Simulation summary

r²SCAN gives tetragonal BaFe4Si4Y (space group P4/mmm, tetragonal) a volume of the conventional unit cell (Z = 1) of 179.2 Å³.
r²SCAN gives orthorhombic Al2BaCu5 (space group Immm, orthorhombic) a volume of the conventional unit cell of 278.9 Å³ and a number of atoms in the cell of 16.
r²SCAN predicts that LaY2Al9 (space group R-3m) has a volume of the conventional unit cell (hexagonal axes, Z = 3) of 717.1 Å³ and a volume per atom of 19.92 Å³.
rev-vdW-DF2 gives orthorhombic tantalum diselenide (space group Cmcm, orthorhombic) a volume of the conventional unit cell of 266.7 Å³ and a number of formula units Z of 4.
optB88-vdW predicts that hexagonal MoSe4W (space group P-6m2, hexagonal) has a volume of the conventional unit cell of 129.3 Å³ and a number of atoms in the cell of 6.
revPBE+D3 predicts that monoclinic Ba2O7Si2Zn (space group C2/c, monoclinic) has a volume of the conventional unit cell (Z = 4) of 720.5 Å³.
PBEsol predicts that orthorhombic Ag2Pd3Sn (space group Cmmm, orthorhombic) has a volume of the conventional unit cell (Z = 2) of 192.7 Å³.
HSEsol gives rhombohedral NbRu3 (space group R-3m, rhombohedral) a volume of the conventional unit cell (hexagonal axes) of 167.6 Å³ and a number of formula units Z of 3.
r²SCAN gives RbVO3 (space group P4mm) a volume of the conventional unit cell (5 atoms) of 72.90 Å³ and a volume per atom of 14.58 Å³.
PBEsol gives orthorhombic Be2Mg3O5 (space group Imm2, orthorhombic) a volume of the conventional unit cell of 190.6 Å³ and a number of formula units Z of 2.
r2SCAN+rVV10 predicts that NaAlZr2N4 (space group Cmcm) has a volume of the conventional unit cell of 410.6 Å³ and a number of formula units Z of 4.
r2SCAN+D4 gives beta-Ga2O3 (space group C2/m) a volume of the conventional unit cell of 208.2 Å³ and a number of formula units Z of 4.
PET-OMat-S (machine-learned potential) predicts that Eu2PBr (space group R-3m) has a volume of the conventional unit cell (hexagonal axes, Z = 3) of 353.2 Å³.
r²SCAN predicts that hexagonal Cu3Ru2Y (space group P6/mmm, hexagonal) has a volume of the conventional unit cell of 91.34 Å³ and a number of atoms in the cell of 6.
r²SCAN gives Pb2Cd3ZnSe6 (space group P4/mmm) a volume of the conventional unit cell of 295.7 Å³ and a number of formula units Z of 1.
PET-OMat-S (machine-learned potential) gives Hf2Ir2Co2InAl (space group P-4m2) a volume of the conventional unit cell of 125.7 Å³, a number of formula units Z of 1 and a volume per atom of 15.71 Å³.